DFT results

| Formula | Symmetry | Method | Result |
|---|---|---|---|
| Na2DyPuO6 | R3 | r2SCAN meta-GGA | total magnetic moment μ_tot excluding 4f electrons 0.00 μB per formula unit |
| trigonal CsErVBr6 | P312, trigonal | r2SCAN+U+rVV10 | total magnetic moment μ_tot excluding 4f electrons 3 μB per formula unit; μ₀M (excl. 4f moments) 0.10 T |
| tetragonal TbNi10Si2 | P4/nmm, tetragonal | r2SCAN meta-GGA | total magnetic moment μ_tot excluding 4f electrons 1 μB per formula unit; μ₀M (excl. 4f moments) 0.077 T; percentage spin polarisation at EF without 4f moments -33 |
| rhombohedral Ho7PtI12 | R-3, rhombohedral | r2SCAN+rVV10 | total magnetic moment μ_tot excluding 4f electrons 0.00 μB per formula unit |
| orthorhombic PrCoSb3 | Pbcm, orthorhombic | r2SCAN meta-GGA | total magnetic moment μ_tot excluding 4f electrons 0.00 μB per formula unit |
| monoclinic NdSmBr5 | P21/m, monoclinic | r2SCAN+rVV10 | total magnetic moment μ_tot excluding 4f electrons 0.00 μB per formula unit |
| orthorhombic BaSm2NiO5 | Immm, orthorhombic | r2SCAN+U | total magnetic moment μ_tot excluding 4f electrons 0.00 μB per formula unit |